Calculated properties

monoclinic MgUI₆ (C2/c, no. 15) by r2SCAN+rVV10 → E_above_hull 0.0 meV/atom, cohesive energy (E_coh) 3.19 eV/atom, calculated density 5.23 g/cm³, formation energy with SOC -1.110 eV/atom
cubic FeCo (Fd3̄m, no. 227) by r2SCAN+DMFT at 600 K with a fixed double counting → share of the density of states projected onto magnetic ions at the poorer gap edge in dynamical mean-field theory (0 if there is no gap or a wide band sets it) 0.00 %, DMFT lasting moment m averaged over the Fe sites 1.96 μB
Mg4Pt5Cu (P4/mmm) by r2SCAN → lightness in the CIE L*a*b* color space 82, a* 1, b* value 1, chroma C* 2
triclinic C₁₀H₁₇AuCuN₆O (P1̄, no. 2) by r2SCAN+rVV10 → size of the spin moment per copper atom with spin-orbit interaction included 0.63 μB
cubic TiFe₄Al (F4̄3m, no. 216) by r2SCAN → μ_0M_s 1.08 T, spin polarization P at the Fermi energy 47 %
hexagonal La₃ZnAlS₇ (P6₃, no. 173), N replacing S, site 2b at 1/3 2/3 0.78 by r2SCAN with HSE06 band edges → ε(0/3+) − Ev 0.35 eV, Ec − ε(0/3+) 2.96 eV, ε(-/0) − Ev 0.49 eV, Ec − ε(-/0) 2.82 eV
monoclinic FeCo₃Pt (P2₁/m, no. 11) by r2SCAN → size of the spin moment per iron atom with spin-orbit interaction included 3.08 μB, size of the spin moment per cobalt atom with spin-orbit interaction included 1.98 μB, size of the spin moment per platinum atom with spin-orbit interaction included 0.37 μB, net spin magnetisation including spin-orbit coupling 8.92 μB per formula unit
VPd3Au2 (C2/m) by r2SCAN → calculated VBM–CBM gap 0.00 eV